DFT results

MoPt2Au2 (space group P-3m1) by r2SCAN meta-GGA -> frequency of the lowest Γ-point optical mode (negative values denote imaginary frequencies) 26.15 cm^-1
LaInTeO6 (space group P312) by r2SCAN meta-GGA -> K/μ 2.52, longitudinal sound velocity 5.79 km s⁻¹, transverse speed of sound 2.95 km s⁻¹, average elastic wave velocity vm 3.30 km s⁻¹, characteristic Debye temperature Θ 404 K, κph,min 1.1 W/(m K)
VMn2NiP2 (space group Pmc2_1) by r2SCAN meta-GGA -> magnetization M 0.0 μB/atom
CaZnAsCl (space group R-3m) by DFT-LDA -> frequency of the lowest Γ-point optical mode (negative values denote imaginary frequencies) 41.86 cm^-1
SnCd4Se5 (space group I-4), (001) biaxial strain, ε∥ = +3%, ε⊥ = 0 by r2SCAN meta-GGA -> frequency of the lowest Γ-point optical mode (negative values denote imaginary frequencies) 43.41 cm^-1, orientationally averaged electronic relative permittivity εr,∞ 7.045, long-wavelength refractive index n∞ averaged over polarisation directions 2.654
α-GaPO4 (space group P3121), self-trapped electron by r2SCAN meta-GGA -> E_trap 0.41 eV, Ec − Et 2.75 eV, lattice distortion energy 2.34 eV
CsBiSnCl6 (space group P312) by r2SCAN+rVV10 -> occupied Sn 5s band center relative to the valence band maximum -4.21 eV, number of electrons in occupied 5p states per Sn atom 1.3, number of electrons in occupied 3p states per Cl atom 5.5, occupied Cl 3p band center relative to the valence band maximum -2.36 eV
Cr3NiIr4 (space group I4/mmm) by r2SCAN meta-GGA -> nearest-neighbour Cr–Ir distance 2.62 Å, nearest-neighbour Ni–Ir distance 2.62 Å
Sb4Se3 (space group Pnma) by HSE06+D3(BJ) -> frequency of the lowest Γ-point optical mode (negative values denote imaginary frequencies) 20.60 cm^-1
Sr4BiO7 (space group P2_1) by r2SCAN meta-GGA -> Bader volume averaged over Sr sites 17.3 Å³, Bader volume averaged over Bi sites 12.3 Å³, Bader volume averaged over O sites 16.1 Å³
glassy La2O3–Sc2O3–TiO2–ZrO2 (26.6 mol% La2O3, 17.3 mol% Sc2O3, 33.1 mol% TiO2, 23 mol% ZrO2) by r2SCAN+rVV10 (remark: a learned potential made the glass) -> constant-volume specific heat (harmonic approximation, 100 K) 0.189 J g⁻¹ K⁻¹, constant-volume specific heat (harmonic approximation, 150 K) 0.290 J g⁻¹ K⁻¹, constant-volume specific heat (harmonic approximation, 200 K) 0.365 J g⁻¹ K⁻¹, constant-volume specific heat (harmonic approximation, 250 K) 0.419 J g⁻¹ K⁻¹, constant-volume specific heat (harmonic approximation, 300 K) 0.457 J g⁻¹ K⁻¹, constant-volume specific heat (harmonic approximation, 400 K) 0.505 J g⁻¹ K⁻¹
AlAs0.875P0.125/AlAs0.6875P0.3125 on GaAs(110) by HSE06 + SOC -> conduction band lineup (second layer measured from the first layer) -0.061 eV, valence band lineup (first layer measured from the second layer) 0.057 eV, calculated bandgap of the first layer 1.987 eV, calculated bandgap of the second layer 1.983 eV
ZnWO4 (110) [P2/c] grown on Rb2SnCl6 (110) [Fm-3m] by r2SCAN+rVV10 with HSE06 band edges -> valence band lineup (film measured from the substrate) -0.551 eV, conduction band lineup (film measured from the substrate) 0.0212 eV
platinum cobaltate delafossite by r2SCAN+U -> volume-normalized absorption cross section of a small nanosphere in water (400–700 nm) 16 μm²/μm³, volume-normalized absorption cross section of a small nanosphere in water (700–1350 nm) 6.7 μm²/μm³
Ca2SnIrO6 (space group P2_1/c) by r2SCAN meta-GGA -> rms vibrational amplitude of Ir in the a direction at 298 K 0.052 Å, Ir rms displacement from equilibrium along b, ⟨u_b²⟩^(1/2), at 298 K 0.049 Å, r.m.s. amplitude of thermal vibration of Ir along the c-axis at T = 298 K 0.051 Å, rms vibrational amplitude of O in the a direction at 298 K 0.080 Å, O rms displacement from equilibrium along b, ⟨u_b²⟩^(1/2), at 298 K 0.080 Å, r.m.s. amplitude of thermal vibration of O along the c-axis at T = 298 K 0.083 Å
HfTe (space group P-6m2), (10-10) surface plane, Hf termination above Te by r2SCAN meta-GGA -> E_vac − EF 3.3 eV